Calculated properties

[GGA-PBE] Nb4MoC5 in I4/m: bulk modulus K = 306 GPa
[r²SCAN] Be₁₆Ni₇Mg₆ in Fm3̄m, No. 225: magnetic moment = 0.00 μB/atom
[r²SCAN] MgHSCl in Pmn2₁, No. 31: computed bandgap = 4.48 eV
[HSE] TiZnHo₂O₆ in Pmc2₁, No. 26 (remark: 4f levels left out): computed smallest valence-to-conduction band separation at the same k-point = 4.84 eV
[GGA-PBEsol] Be2C in Fm-3m, at 15 GPa: min. optical phonon freq. at Γ (imag. as negative) = 734.8 cm⁻¹, mean phonon thermal conductivity κ_ph at a temperature of 300 K = 159.0 W/m-K, average lattice thermal conductivity of the isotopically pure crystal at room temperature = 161.7 W/m-K; vs lab value: Be2C (cubic, Fm-3m) at ambient pressure: thermal conductivity 21 W/(m K) (293 K)
[r²SCAN] Pa₂SrO₆ in P3̄1m, No. 162: mass per unit volume = 7.00 g/cm3, E_coh = 7.20 eV atom⁻¹
[HSE06 with spin-orbit coupling] Ag₂KAs in P4/nmm, No. 129: computed bandgap = 1.34 eV
[r²SCAN] Li₂SeO₄·H₂O in P1, No. 1: electronic part of the relative permittivity (ε_el) = 2.37, frequency of the lowest Γ-point optical mode = 85 cm⁻¹, frequency of the highest optical mode at the Γ point (LO–TO splitting included) = 3722 cm⁻¹
[GGA-PBE] bcc Ca: magnetic moment = 0.00 μB/atom
[r2SCAN+D3(BJ)] chalcopyrite BeSiAs₂, neutral silicon-on-beryllium antisite (SiBe), calculated in a cell of 32 atoms: computed largest energy gap near the Fermi level = 1.183 eV, computed energy gap between occupied and unoccupied states = 0.000 eV
[RPBE] BiPd₂(110) surface in I4/mmm, No. 139: RPBE adsorption energy of H = 0.06 eV, CO adsorption energy using the revised PBE functional of Hammer, Hansen and Nørskov = -0.66 eV, ΔE(*H) − ΔE(*CO) (GGA-RPBE) = 0.72 eV
[r²SCAN] SnLaLi₂ in Fm3̄m, No. 225: mass per unit volume = 5.19 g/cm3, formation energy with respect to competing phases = 38 meV atom⁻¹, density of states at the Fermi energy = 0.34 per eV per atom